Task: estimate the HSE06 result for a magnesium vacancy in Ga₄MgO₇ [C2/c] (remark: further charges may be stable).
Answer: transition level above valence band (+2/+1) 1.33 eV, transition level below conduction band (+2/+1) 3.17 eV, transition level above valence band (+1/-1) 1.67 eV, transition level below conduction band (+1/-1) 2.83 eV, transition level above valence band (-1/-2) 1.80 eV and transition level below conduction band (-1/-2) 2.70 eV

Q: What does r2SCAN with HSE06 band edges give for a silicon vacancy in BeCu₂SiS₄ [I4̄2m] (remark: further charges may be stable)?
A: The transition level above valence band (-3/-4) is 2.45 eV and the transition level below conduction band (-3/-4) is 0.26 eV.

Task: estimate the r2SCAN with HSE06 band edges result for a chlorine-on-oxygen substitution in tetragonal scheelite lutetium niobate.
Answer: transition level above valence band (+1/0) 3.85 eV and transition level below conduction band (+1/0) 1.50 eV

Q: What does HSE06 give for V on Cu's site in SrCuSF [P4/nmm]?
A: The transition level above valence band (+2/+1) is 0.49 eV, the transition level below conduction band (+2/+1) is 2.38 eV, the transition level above valence band (+1/0) is 1.68 eV, the transition level below conduction band (+1/0) is 1.19 eV, the transition level above valence band (0/-1) is 2.46 eV and the transition level below conduction band (0/-1) is 0.41 eV.

Task: estimate the r2SCAN+rVV10 with HSE06 band edges result for a cadmium vacancy in In₂CdGeAs₄ [I4̄2m] (remark: further charges may be stable).
Answer: transition level above valence band (0/-1) 0.02 eV, transition level below conduction band (0/-1) 0.45 eV, transition level above valence band (-1/-2) 0.08 eV and transition level below conduction band (-1/-2) 0.38 eV

Task: estimate the HSE06 result for an iridium-on-silicon substitution in a-Si₃₆.₃₆O₄₅.₄₅N₁₈.₁₈ (site-averaged) (remark: this method failed its lab check in oxides; a learned potential made the glass; HSE06 spreads holes too much in silica).
Answer: transition level above valence band (+1/0) 0.90 eV, transition level below conduction band (+1/0) 4.55 eV, transition level above valence band (0/-1) 2.62 eV, transition level below conduction band (0/-1) 2.83 eV, transition level above valence band (-1/-2) 4.54 eV and transition level below conduction band (-1/-2) 0.91 eV

Task: estimate the r2SCAN result for the complex formed by a hydrogen interstitial and an aluminum-on-germanium substitution in hexagonal germanium dioxide.
Answer: transition level above valence band (+1/0) 0.06 eV

Q: What does HSE06 give for a nitrogen-on-oxygen substitution in Na₂Sb₄O₇ [C2/c] (8f site, fractional coordinates 0.21, 0.32, 0.04)?
A: The transition level above valence band (+2/+1) is 0.82 eV, the transition level below conduction band (+2/+1) is 3.22 eV, the transition level above valence band (+1/0) is 1.12 eV, the transition level below conduction band (+1/0) is 2.92 eV, the transition level above valence band (0/-1) is 1.13 eV and the transition level below conduction band (0/-1) is 2.91 eV.

Task: estimate the HSE06 result for a fluorine-on-oxygen substitution in ilmenite SnTiO₃.
Answer: transition level above valence band (+1/0) 1.31 eV and transition level below conduction band (+1/0) 0.58 eV

Task: estimate the r2SCAN with HSE06 band edges result for a magnesium-on-indium substitution in luzonite-type In₀.₂₅Ga₀.₇₅P.
Answer: transition level above valence band (0/-1) 0.06 eV and transition level below conduction band (0/-1) 1.99 eV

Q: What does r2SCAN give for an arsenic-on-oxygen substitution in a-Zr₃₃.₃₃O₆₆.₆₇ (site-averaged) (remark: the same calculation in HSE06 failed its lab check; a learned potential made the glass)?
A: The transition level above valence band (+1/0) is 2.94 eV, the transition level above valence band (0/-1) is 2.52 eV and the transition level above valence band (+1/-1) is 2.73 eV.

Q: What does HSE06 give for Hf vacancy in HfSiO4 [I41/amd]?
A: The transition level above valence band (0/-2) is 1.76 eV and the transition level below conduction band (0/-2) is 5.48 eV.